Computed values

compound	symmetry	system	theory	result
hexagonal LuCd₂	P6/mmm, no. 191	-	r2SCAN	energy above hull 0.0 meV/atom; cohesive energy 2.45 eV/atom; states at Fermi level 0.57 per eV per atom; unenhanced Sommerfeld coefficient 4.05 mJ/(mol K²); density 9.60 g/cm³
monoclinic BaNi₃As₂	C2/m, no. 12	-	r2SCAN	energy above hull 53 meV/atom; cohesive energy 4.21 eV/atom; states at Fermi level 0.79 per eV per atom; unenhanced Sommerfeld coefficient 11.22 mJ/(mol K²); density 7.14 g/cm³
CoNiSi4	R-3m	-	r2SCAN	vibrational entropy (50 K) 3.6 J/(mol K); vibrational entropy (100 K) 19.8 J/(mol K); vibrational entropy (200 K) 70.8 J/(mol K); vibrational entropy (298 K) 116.4 J/(mol K); vibrational entropy (600 K) 211.2 J/(mol K); vibrational entropy (1000 K) 285.0 J/(mol K)
orthorhombic FrNiAlF₆	Imma, no. 74	-	r2SCAN+U	vibrational entropy (50 K) 29.7 J/(mol K); vibrational entropy (100 K) 74.7 J/(mol K); vibrational entropy (200 K) 159.3 J/(mol K); vibrational entropy (298 K) 226.8 J/(mol K); vibrational entropy (600 K) 367.2 J/(mol K); vibrational entropy (1000 K) 477.9 J/(mol K)
monoclinic Ca₂VO₃(AsO₄)	Cm, no. 8	-	r2SCAN	vibrational entropy (50 K) 16 J/(mol K); vibrational entropy (100 K) 59 J/(mol K); vibrational entropy (200 K) 148 J/(mol K); vibrational entropy (298 K) 222 J/(mol K); vibrational entropy (600 K) 383 J/(mol K); vibrational entropy (1000 K) 514 J/(mol K)
tetragonal Pd₂AgSn	P4/mmm, no. 123	-	PBEsol+DMFT	electronic heat capacity coefficient γ 3.936 mJ/(mol K²)
Y2HfRh5Ga2	P4/mbm	-	r2SCAN	energy above hull 11 meV/atom; cohesive energy 5.67 eV/atom; states at Fermi level 0.34 per eV per atom; unenhanced Sommerfeld coefficient 8.0 mJ/(mol K²); density 9.78 g/cm³; formation energy with spin-orbit coupling -0.923 eV/atom
Fe3B	Pnma	+1% biaxial strain in the (010) plane	PBEsol+DMFT	electronic heat capacity coefficient γ 48.96 mJ/(mol K²)